1. Ga₂AgIr₂MnTi₂ in P-4m2: r2SCAN Fermi-level DOS including spin-orbit effects 0.51 per eV per atom
2. Pt6ZnSn in P4/mmm: r2SCAN Fermi-level DOS including spin-orbit effects 0.68 per eV per atom
3. Au₄Y in I4/m: r2SCAN Fermi-level DOS including spin-orbit effects 0.29 per eV per atom
4. IrRh₄Mn in Cmmm: r2SCAN Fermi-level DOS including spin-orbit effects 0.95 per eV per atom, cohesive energy per atom with spin-orbit coupling (SOC) 5.27 eV atom⁻¹